Computed values

Compound & Symmetry & Theory & ΔH$_{f}$ [eV atom⁻¹] \\
\hline
monoclinic Mo$_{2}$As$_{2}$P & Cm & GGA-PBEsol & -0.4 \\
rhombohedral Cu$_{3}$Co & R-3m & GGA-PBEsol & 0.2 \\
Al2Te2O7 & C2/c & r²SCAN & -2.0 \\
tetragonal ordered Hf$_{1.5}$Zr$_{0.5}$Mn & P4/mmm & r²SCAN & 0.0 \\